1. MoSSe on Mo0.75W0.25Se2: r2SCAN+rVV10 interfacial binding energy (E$_b$) 17.5 meV/Å^2, vdW gap width 3.55 angstrom, potential step due to the interface dipole -0.0215 eV